Sn2P2O7 (P-1)
functional: r2SCAN+rVV10
electron mass (at 17° from [111]): 0.62 m_e
electron mass (at 28° from the normal to the bc plane): 1.2 m_e
electron mass (at 14° from [1−11]): 1.5 m_e

ZrHf2ScP4 (P2/m)
functional: r²SCAN
electrons per atom (filled shells, Sc 3d): 1.9
band centre from the Fermi level (filled shells, Sc 3d): -3.38 eV
electrons per atom (filled shells, Hf 5d): 3.1
electrons per atom (filled shells, Zr 4d): 3.1
band centre from the Fermi level (filled shells, Zr 4d): -3.64 eV
electrons per atom (filled shells, P 3p): 3.9

YHfAu4 (P4/mmm)
functional: PBEsol
density of states within about 0.2 eV of the Fermi level: 0.308 states/eV per atom
Drude plasma energy (mean over directions): 3.832 eV
Drude plasma energy (in the basal plane): 4.396 eV
Drude plasma energy (along c): 2.323 eV
resistivity times mean free path, ρλ (mean over directions): 21.63 10⁻¹⁶ Ω m²
resistivity times mean free path, ρλ (in the basal plane): 16.41 10⁻¹⁶ Ω m²

AlLa2Ca (P4/mmm)
functional: r²SCAN
energy of formation: -0.16 eV per atom